First-principles data

r2SCAN+rVV10 gives Cu2CdSnS4 (001) on a rhombohedral LaAlO3 (01-12) substrate a shortest distance across the interface of 1.87 angstrom.
r2SCAN+rVV10 gives trigonal SiO2 (10-10) on a rhombohedral LaAlO3 (0001) substrate a shortest distance across the interface of 1.64 angstrom.
r2SCAN+rVV10 predicts that TaP (001) on a Pd4S (001) substrate has a shortest distance across the interface of 2.60 angstrom.
r2SCAN+rVV10 gives P63/mmc Zr(0001) on P42/mnm GeO2(110) a shortest distance across the interface of 2.20 angstrom and an interface dipole barrier of -1.12 eV.
r2SCAN+rVV10 gives Ti5Al2C3 (0001) on a MgSiN2 (010) substrate a shortest distance across the interface of 2.05 angstrom and an interface dipole barrier of 1.63 eV.
r2SCAN+rVV10 predicts that R-3m Bi(01-12) on P6222 CrSi2(10-10) has a shortest distance across the interface of 2.65 angstrom.
r2SCAN+rVV10 gives Ac (111) on a Ca4Bi2O (001) substrate a shortest distance across the interface of 3.71 angstrom and an interface dipole barrier of 0.673 eV.
r2SCAN+rVV10 gives Zn (0001) on an InGaSb2 (100) [zincblende (110)] substrate a shortest distance across the interface of 2.75 angstrom and an interface dipole barrier of -0.15 eV.
r2SCAN+rVV10 predicts that YbHg (110) on a Sc2S3 (001) substrate has a shortest distance across the interface of 2.77 angstrom and an interface dipole barrier of -0.868 eV.
r2SCAN+rVV10 predicts that In4Sn3O12 (01-1) on a B6P (10-11) substrate has a shortest distance across the interface of 1.40 angstrom and an interface dipole barrier of -0.797 eV.
r2SCAN+rVV10 gives TiSi2 (010) (Cmcm) on a BeS (110) substrate a shortest distance across the interface of 2.39 angstrom and an interface dipole barrier of -0.560 eV.
r2SCAN+rVV10 predicts that NdAlO3 (01-12) on a Cu2ZnSnS4 (100) substrate has a shortest distance across the interface of 1.67 angstrom.
r2SCAN+rVV10 predicts that Cu3VSe4 (100) on a zinc-blende BN (100) substrate has a shortest distance across the interface of 2.04 angstrom.
r2SCAN+rVV10 gives SrMg (100) on a CaZnF4 (001) substrate a shortest distance across the interface of 2.37 angstrom and an interface dipole barrier of -0.27 eV.
r2SCAN+rVV10 predicts that NbAs (001) on a Ni5Ge3 (110) substrate has a shortest distance across the interface of 2.36 angstrom.
r2SCAN+rVV10 gives Fm-3m TiN(100) on F-43m ScNiSb(100) a shortest distance across the interface of 1.82 angstrom and an interface dipole barrier of -0.78 eV.
r2SCAN+rVV10 predicts that Fe (110) on a GaF3 (10-14) substrate has a shortest distance across the interface of 2.00 angstrom and an interface dipole barrier of -2.79 eV.
r2SCAN+rVV10 gives hexagonal NbN (10-10) on a CdSnP2 (100) substrate a shortest distance across the interface of 1.73 angstrom and an interface dipole barrier of 0.705 eV.
r2SCAN+rVV10 predicts that ZrS (001) on an Ag2ZnSnS4 (001) substrate has a shortest distance across the interface of 2.63 angstrom and an interface dipole barrier of -0.79 eV.
r2SCAN+rVV10 gives monoclinic MoO2 (10-1) on a hexagonal BN (0001) substrate a shortest distance across the interface of 2.84 angstrom and an interface dipole barrier of 0.0686 eV.
r2SCAN+rVV10 gives P-6m2 WC(10-10) on F-43m BAs(110) a shortest distance across the interface of 1.60 angstrom and an interface dipole barrier of 1.16 eV.
r2SCAN+rVV10 gives PrCd (100) on an In2S3 (001) substrate a shortest distance across the interface of 2.87 angstrom and an interface dipole barrier of -1.54 eV.
r2SCAN+rVV10 gives Ag (100) on a ScF3 (100) substrate a shortest distance across the interface of 2.62 angstrom and an interface dipole barrier of -0.339 eV.
r2SCAN+rVV10 predicts that Im-3m W(110) on P42/nmc HfO2(001), fit 3 has a shortest distance across the interface of 2.12 angstrom and an interface dipole barrier of 0.209 eV.
r2SCAN+rVV10 predicts that P-62m TaN(11-20) on I41/amd Sn(101) has a shortest distance across the interface of 2.20 angstrom.
r2SCAN+rVV10 predicts that ZnGa2O4 (100) on an AuI (001) substrate has a shortest distance across the interface of 3.12 angstrom.
r2SCAN+rVV10 predicts that Pd2Si (0001) on a Bi2Te2Se (0001) substrate has a shortest distance across the interface of 2.72 angstrom.
r2SCAN+rVV10 predicts that Pm-3m LaMg(100) on P-4m2 CdZnTe2(001) [zincblende (100)] has a shortest distance across the interface of 2.96 angstrom and an interface dipole barrier of -1.85 eV.
r2SCAN+rVV10 gives SiO2 (001) (P4_12_12) on a Rb2SnCl6 (100) substrate a shortest distance across the interface of 2.10 angstrom.
r2SCAN+rVV10 gives PtIn2 (111) on a cubic ZnS (111)A substrate, coincidence cell 3 a shortest distance across the interface of 2.73 angstrom and an interface dipole barrier of -0.227 eV.